Computed values

[PBEsol+D3(BJ)] H5NI2 (space group Imm2, No. 44): mean electron mass = 0.31 m_e
[LDA] Mg2Cd3ZnSe6 (space group C222, No. 21): mean electron mass = 0.10 m_e